Computed values

Within HISS, LiAg3O2 (lithium silver oxide) (space group Amm2, orthorhombic) is found to have a conventional cell volume (Z = 2) of 167.7 Å³.

Mn (space group Fm-3m) was studied in DFT (PBE) (remark: doubtful), where its cell volume V equals 43.25 Å³, its number of atoms in the cell equals 4 and its volume per atom equals 10.81 Å³.

Na4Ag2I5Cl (space group C2/m, monoclinic) was studied in hybrid DFT (HSE06), where its unit cell volume (24 atoms) equals 750.0 Å³.

Within r2SCAN+rVV10, Li2ZnSnTe4 (lithium zinc tin telluride) (space group I-4, tetragonal) is found to have a volume of the conventional unit cell (Z = 2) of 494.9 Å³.

Within GFN1-xTB (tight binding), Ga3P2As (space group P-4m2, tetragonal) is found to have a unit cell volume of 275.4 Å³ and a number of formula units Z of 2.

Within DFT (PBEsol), Ba3Sr3Bi2SbCl3 (space group Cm) is found to have a unit cell volume (24 atoms) of 871.1 Å³ and a volume per atom of 36.29 Å³.

Within PET-OMat-S+D3(BJ) (machine-learned potential), Mg2ZnSSe2 (space group Imm2, orthorhombic) is found to have a unit cell volume of 282.6 Å³, a number of atoms in the cell of 12 and a volume per atom of 23.55 Å³.

intermetallic Mg2Cu3PtZn6 (space group Imm2, orthorhombic) was studied in DFT (PBEsol), where its cell volume (Z = 2) equals 357.7 Å³.

SbSeCl (space group Cmc21) was studied in r2SCAN+D3(BJ), where its unit cell volume equals 336.9 Å³ and its number of atoms in the cell equals 12.

Within r2SCAN+rVV10, Ta2Sn3S2Se8 (space group P3m1, trigonal) is found to have a cell volume V of 362.1 Å³ and a number of atoms in the cell of 15.

Within DFT (r2SCAN), PtGaSe (platinum gallium selenide) (space group P21/c, monoclinic) is found to have a unit cell volume (12 atoms) of 225.2 Å³.

intermetallic CeLaFe2Pb2 (space group P4mm, tetragonal) was studied in PET-OMat-S (machine-learned potential), where its cell volume V (Z = 1) equals 152.2 Å³ and its volume per atom equals 25.36 Å³.

Within DFT (r2SCAN), Y2Cr2C3 (yttrium chromium carbide) (space group C2/m, monoclinic) is found to have a unit cell volume of 187.3 Å³ and a number of formula units Z of 2.

intermetallic Ba5PtAg (space group P21/m, monoclinic) was studied in DFT (r2SCAN), where its unit cell volume (14 atoms) equals 681.0 Å³.

Within DFT (r2SCAN), RhPt3Al2 (space group Pmc21) is found to have a cell volume (12 atoms) of 171.7 Å³ and a volume per atom of 14.31 Å³.

Within PBE+D3(BJ), zinc blende gallium antimonide (space group F-43m, cubic) is found to have a unit cell volume of 230.4 Å³ and a number of atoms in the cell of 8.

Hf2TiS4Se2 (space group P3m1, trigonal) was studied in rev-vdW-DF2, where its cell volume equals 196.7 Å³ and its number of formula units Z equals 1.

FePd2Cu (space group P4/mmm) was studied in PET-OMat-S (machine-learned potential), where its unit cell volume equals 55.02 Å³, its number of atoms in the cell equals 4 and its volume per atom equals 13.75 Å³.

NiTa2O6 (nickel tantalate) (space group Cmmm, orthorhombic) was studied in SevenNet-0 (machine-learned potential) (remark: not the ground state), where its unit cell volume equals 422.1 Å³ and its number of formula units Z equals 4.

HgGa2S2 (mercury gallium sulfide) (space group P-3m1, trigonal) was studied in r2SCAN+rVV10, where its unit cell volume (80 atoms) equals 1788 Å³ and its volume per atom equals 22.35 Å³.

FeGaSn (space group F-43m) was studied in hybrid DFT (HSE06) (remark: not the ground state; doubtful), where its unit-cell volume (Z = 4) equals 205.5 Å³.

intermetallic La2Ag2Al (space group Immm, orthorhombic) was studied in HISS, where its unit cell volume equals 260.2 Å³, its number of formula units Z equals 2 and its volume per atom equals 26.02 Å³.

CdPd7BrF15 (space group P1, triclinic) was studied in r2SCAN0, where its unit-cell volume equals 317.5 Å³, its number of atoms in the cell equals 24 and its volume per atom equals 13.23 Å³.

rock salt niobium monocarbide (space group Fm-3m, cubic) was studied in SCAN, where its volume of the unit cell equals 89.22 Å³ and its number of atoms in the cell equals 8.